Compound	Symmetry	System	Method	Remark	γ_surf [J m⁻²]
Bi2Cs2Pb	No. 72	(100) surface plane	r2SCAN+rVV10	-	0.23
Pd3Al	I4/mcm	(101) surface, 8.9 Å film	PET-OMat-S (machine-learned potential)	-	1.32
PtGe3O8	P-421m	(100) surface	DFT-r2SCAN	-	1.44
BeS2Zn	No. 8	(010) surface plane, 7.2 Å film	HISS	doubtful: it includes the strain energy of another functional's geometry	0.54
Ba3PdSb2	Pnma	(201) surface	r2SCAN+rVV10	may be polar	0.67
AsO4Pd	No. 109	(110) surface plane, 4.6 Å film	DFT-HSE06	doubtful: it includes the strain energy of another functional's geometry	0.34
InSr3Zn3	No. 63	(100) surface plane, top layer InSr3Zn3, then InSr3Zn3	DFT-r2SCAN	-	0.70
Fe4MnTi	No. 216	(331) surface plane	DFT-r2SCAN	-	2.47